Computed values

crystal, space group, case, theory, remark, result
non-crystalline zinc hafnium gallium oxide (Zn0.73Hf0.2Ga0.07O1.235), -, -, r²SCAN+rVV10, a learned potential made the glass; this method failed its lab check; its conductivities tend to be low, Allen-Feldman thermal conductivity (600 K) 0.811 W/(m K)
amorphous Si35Se65, -, -, r²SCAN with HSE06's shift, a learned potential made the glass, refractive index at 1550 nm 2.145
tetragonal Y2Pd3AlGe4, P-4m2, -, DFT-r2SCAN, -, states at the Fermi level 0.21 per eV per atom
triclinic C12H12N2O6, P-1, -, r²SCAN+rVV10, -, highest phonon frequency 3239 cm-1; mean phonon frequency 1099 cm-1; Debye temperature of the mean phonon frequency 2108 K; widest phonon gap 797 cm-1; zero point energy 204.3 meV/atom; isochoric specific heat at 298 K 1.06 J/(g K)
trigonal CrMo3C2N2, P3m1, "(11-20)-oriented surface, 7.0 Å film", r²SCAN+rVV10, doubtful, net moment 0.15 μB/atom
tetragonal silicon ditelluride, I-42d, -, r²SCAN+rVV10, -, hole mass (in the ab plane) 0.69 m_e; hole mass (along c) 0.36 m_e
triclinic RbAg2ICl6, P1, -, r²SCAN+rVV10, -, "electrons per atom (filled shells, Rb 4p) 6.0; band centre from the valence band top (filled shells, Rb 4p) -9.68 eV; electrons per atom (filled shells, Ag 4d) 9.9; band centre from the valence band top (filled shells, Ag 4d) -2.13 eV; electrons per atom (filled shells, I 5p) 4.0; electrons per atom (filled shells, Cl 3p) 5.5"
tetragonal NaInGeSe4, I-4, -, r²SCAN+rVV10, -, net moment 0.00 μB/atom
tetragonal MgSnO2, I4mm, +1% biaxial strain in the (100) plane, PET-OMat-S+D3(BJ) (machine-learned potential), -, lowest optical phonon at the zone centre (negative if imaginary) 203.2 cm⁻¹
rhombohedral NaBrF2, R-3m, at 10 GPa, DFT-PBEsol, -, volume 14.6 Å³/atom
orthorhombic K2NiBr2Cl2, Fmmm, -, r²SCAN+U+rVV10, -, mean Bader charge (K) 0.85 e; mean Bader charge (Ni) 1.05 e; mean Bader charge (Br) -0.66 e; mean Bader charge (Cl) -0.72 e
amorphous Zn54Ga29Al17 oxide, -, -, r²SCAN+rVV10, a learned potential made the glass, Cahill-Pohl minimum thermal conductivity at 300 K 1.0 W/(m K); Cahill-Pohl minimum thermal conductivity at high temperature 1.1 W/(m K); longitudinal speed of sound 5.33 km/s; transverse speed of sound 2.74 km/s
Ba3Sn2Bi3, C2/m, -, r²SCAN+rVV10, -, volume 37.5 Å³/atom
rhombohedral CoNi3, R-3m, -, DFT-r2SCAN, -, log moment slope with log volume 0.67; hydrostatic bulk modulus 220 GPa
orthorhombic SbC2N2F5, Cmcm, -, HSE06+D3, -, theoretical band gap 6.55 eV
orthorhombic Fe4NiPt, Pmmm, -, r²SCAN with spin–orbit coupling, -, "orbital moments (spins along a, Ni) 0.043 μB; orbital moments (spins along a, Pt) 0.098 μB; orbital moments (spins along c, Ni) 0.048 μB"
rhombohedral Mg3Zr12N16, R-3m, -, DFT-r2SCAN, -, contrast of the reflectance between polarisations at 633 nm 22 points; mean ε2 of the transitions between bands from 800 to 2500 nm 9.7; mean absorption of a small sphere in water from 700 to 1350 nm 6.1 μm² per μm³; mean absorption of a small sphere in water from 400 to 700 nm 12.3 μm² per μm³
triclinic Ru2TaNbC3, P-1, -, DFT-r2SCAN, -, volume 11.9 Å³/atom
MnSc2TiO6, R3, -, r²SCAN+U, -, energy above hull 30 meV/atom; density 4.24 g/cm³
cubic NbAgCo4, F-43m, -, DFT-PBEsol, -, lattice constant a 6.636 Å; density 9.923 g/cm³; mean distance to the nearest neighbour 2.480 Å; mean distance from Co to its 6 nearest neighbours 2.346 Å
farringtonite-type cobaltous phosphate, P2_1/c, -, r²SCAN+U, -, "rms displacement at 298 K (Co, a) 0.084 Å; rms displacement at 298 K (Co, b) 0.077 Å; rms displacement at 298 K (Co, c) 0.086 Å; rms displacement at 298 K (P, a) 0.070 Å; rms displacement at 298 K (P, b) 0.072 Å; rms displacement at 298 K (P, c) 0.078 Å"
rhombohedral Sr7CaMnFe7O24, R3m, -, r²SCAN+U, -, quadrupole coupling size (Mn) 0.818 MHz; highest NQR line (Mn) 0.246 MHz
L12 CrPt3, Pm-3m, -, DFT-r2SCAN, -, vibrational free energy (50 K) 25 meV/atom; vibrational free energy (100 K) 21 meV/atom; vibrational free energy (200 K) -1 meV/atom; vibrational free energy (298 K) -35 meV/atom; vibrational free energy (600 K) -181 meV/atom; vibrational free energy (1000 K) -434 meV/atom
tetragonal ordered Mg0.4Cd0.6Te0.2S0.8, I-4m2, -, r²SCAN with spin–orbit coupling, -, undoped Seebeck coefficient with scattering by density of states (900 K) -714 μV/K